compound & symmetry & method & total spin moment [μB/formula unit] \\
\hline
C3 Cs1 Mn1 N3 & Fm-3m, No. 225 & HSE06 & 1.00 \\